Simulation summary

GaSb15Br48 (space group Cm) by HSE06+D3 => net magnetic moment 0.00 μB/formula unit
U2Co3Si (space group P6_3/mmc) by DFT (r2SCAN) => net magnetic moment 0.00 μB per formula unit
Nb5Sn (space group C2/m) by DFT (r2SCAN) => magnetic moment 0.00 μB per formula unit
K3TaTe4 (space group I-43m) by r2SCAN+rVV10 => magnetic moment per formula unit 0.00 μB
Sr2PuRuO6 (space group P2_1/c) by r2SCAN+U => net magnetisation 2.0 μB per formula unit
B82 Ni2In by DFT (r2SCAN) => magnetic moment per formula unit 0.00 μB
ZrBe16Ge7Si8P32 (space group I-4) by r2SCANh => magnetic moment 0.00 μB/formula unit
VCrNbC3 (space group C2) by HSE12s (remark: another spin order may be lower) => total spin moment 2.25 μB/formula unit
Li2CoO3 (space group Cmc2_1) by r2SCAN+U => total magnetic moment per formula unit 0.00 μB
U2O2Te (space group I4/mmm) by PBEsol+U => total spin moment per formula unit 5.99 μB
Li2Hf3ON4 (space group Immm) by DFT (r2SCAN) => net magnetic moment 0.00 μB/formula unit
CaCu5-type YNi5 by DFT (PBE) => net moment 1.50 μB/formula unit
Ni(HCO3)2 (space group P2_1/c) by r2SCAN+U => total magnetic moment 0.00 μB/formula unit
Mg10Os4SiH24 (space group I4/m) by DFT (r2SCAN) => total spin moment 0.00 μB/formula unit
Fe3OCl5 (space group Cm) by r2SCAN+rVV10 (remark: the magnetic order is undecided) => net magnetisation 4.28 μB per formula unit
Co4NiSi5 (space group P4/m) by SOGGA (remark: another spin order may be lower) => total magnetic moment 0.58 μB/formula unit
Sr3Ni (space group Pnma) by DFT (r2SCAN) => total magnetic moment 0.00 μB per formula unit
Ba2UCoO6 (space group Fm-3m) by OFR2 (remark: other calculations of this phase find no net moment) => total spin moment per formula unit 1.0 μB
Mn2Cd2N (space group Cmmm) by SCAN => magnetic moment 0.00 μB/formula unit
Cs3RbCo2Br8 (space group P-3m1) by r2SCAN+U+rVV10 => total magnetization per formula unit 0.00 Bohr magnetons
Mo4Si (space group P-4m2) by DFT (r2SCAN) => magnetic moment 0.00 μB/formula unit
LiBa2Mg3 (space group R-3m) by DFT (r2SCAN) => net moment 0.00 μB/formula unit
CuInGeO4 (space group R3m) by DFT (r2SCAN) => total spin moment 0.00 μB per formula unit
YbAgGe (space group P-62m) by DFT (PBEsol) => magnetic moment per formula unit 0.00 μB
BaFeRuO6 (space group P312) by LAK (remark: other calculations of this phase find no net moment) => net moment 6.00 μB/formula unit
Na2Cu3O4 (space group C2/m) by r2SCAN+U => total magnetic moment per formula unit 0.00 μB
HfMnB4 (space group P6/mmm) by DFT (r2SCAN) => magnetic moment 0.00 μB/formula unit
Ru2VSi (space group Fm-3m) by DFT (r2SCAN) (remark: in its own antiferromagnetic order) => total magnetization per formula unit 0.00 Bohr magnetons
Na2Co3Al2O9 (space group C2/m) by r2SCAN+U (remark: the magnetic order is undecided) => total magnetic moment per formula unit 1.00 μB
Pd2AuBi (space group Fm-3m) by r2SCAN+rVV10 => total magnetic moment 0.00 μB/formula unit
TiVMn2Ga (space group I4mm) by DFT (r2SCAN) (remark: the magnetic order is undecided) => magnetic moment per formula unit 3.17 μB
SbTeI (space group C2/m) by r2SCAN+D4 => total spin moment 0.00 μB/formula unit